[r2SCAN] Ag₃YS₃ in R3̄, rhombohedral: average second-order on-site IFC of Ag atoms = 42 N/m, average second-order on-site IFC of Y atoms = 110 N/m, average second-order on-site IFC of S atoms = 99 N/m